DFT results

Task: estimate the TPSS result for Ti₆ZrHfO₁₆ (space group #47).
Answer: cell volume V 267.9 Å³ and number of formula units Z 1

Task: estimate the PET-MAD-S 1.6 (machine-learned potential) result for GaIn₂PAs₂ (space group #156).
Answer: cell volume V 307.8 Å³ and number of formula units Z 2

Q: What does DFT-PBEsol give for AuCsSe₂ (space group #127)?
A: The cell volume V is 252.8 Å³, the number of atoms in the cell is 8 and the volume per atom is 31.60 Å³.

Q: What does PET-OMat-S (machine-learned potential) give for Hf₃Sr₂BaO₉ (space group #164)?
A: The unit-cell volume is 215.9 Å³ and the number of formula units Z is 1.

Task: estimate the DFT (r2SCAN) result for Ir₃RhCo₂Fe₂ (space group #160).
Answer: unit-cell volume (hexagonal axes) 319.7 Å³, number of atoms in the cell 24 and volume per atom 13.32 Å³

Task: estimate the DFT (r2SCAN) result for Sc₇O₆N₃ (space group #162).
Answer: cell volume V 195.8 Å³, number of atoms in the cell 16 and volume per atom 12.24 Å³

Task: estimate the hybrid DFT (HSE06) result for CoAl5 (space group Pmmm).
Answer: unit cell volume (Z = 1) 86.28 Å³

Task: estimate the hybrid DFT (HSE06) result for CuAu-ordered GaCuS₂.
Answer: unit-cell volume 75.60 Å³ and number of formula units Z 1

Task: estimate the r²SCAN+rVV10 result for PuLiSbS₄ (space group #74).
Answer: cell volume V (28 atoms) 689.1 Å³

Q: What does revTPSS give for antiperovskite Sc₃BPb?
A: The unit cell volume is 101.1 Å³ and the number of formula units Z is 1.

Task: estimate the DFT (r2SCAN) result for Fe₂La₂Na₂Cl₃ (space group #164).
Answer: unit cell volume (Z = 1) 211.1 Å³

Q: What does DFT-PBEsol give for Mo₂TaSbN₂ (space group #99)?
A: The cell volume (Z = 1) is 79.57 Å³ and the volume per atom is 13.26 Å³.

Q: What does DFT-PBEsol give for ZrTi2N3 (space group Immm)?
A: The cell volume V (12 atoms) is 122.6 Å³.

Task: estimate the DFT (LDA) result for AgBiO2 (space group R-3m).
Answer: volume of the conventional unit cell (hexagonal axes, 12 atoms) 210.4 Å³

Task: estimate the DFT (LDA) result for GaIn₂AlAs₂Sb₂ (space group #25).
Answer: unit-cell volume 221.9 Å³, number of formula units Z 1 and volume per atom 27.74 Å³

Q: What does DFT (r2SCAN) give for FeHf₃ (space group #63) (remark: doubtful)?
A: The unit-cell volume (Z = 4) is 304.8 Å³.

Task: estimate the DFT (LDA) result for SnCdPb₂Te₄ (space group #99).
Answer: cell volume 242.7 Å³ and number of atoms in the cell 8

Task: estimate the vdW-DF-cx result for SnCa₂S₄ (space group #55).
Answer: unit cell volume (Z = 2) 312.9 Å³

Q: What does DFT-PBEsol give for RhIrFe₄Si₂ (space group #115)?
A: The conventional cell volume (Z = 1) is 94.60 Å³.

Q: What does MACE-MPA-0 (machine-learned potential) give for SnO₂ (space group #181)?
A: The conventional cell volume (9 atoms) is 206.6 Å³.

Task: estimate the hybrid DFT (HSE06) result for SnCa₂Te₃ (space group #164).
Answer: volume of the conventional unit cell 196.1 Å³ and number of formula units Z 1

Task: estimate the PBE+U result for Ni₁₃NdEu₂B₂ (space group #191).
Answer: unit cell volume (Z = 1) 240.5 Å³

Q: What does DFT (r2SCAN) give for Au₅BaGe₂ (space group #71)?
A: The volume of the conventional unit cell is 342.9 Å³, the number of atoms in the cell is 16 and the volume per atom is 21.43 Å³.

Q: What does DFT (r2SCAN) give for Y₄Ge₃ (space group #220)?
A: The volume of the unit cell (Z = 4) is 692.4 Å³ and the volume per atom is 24.73 Å³.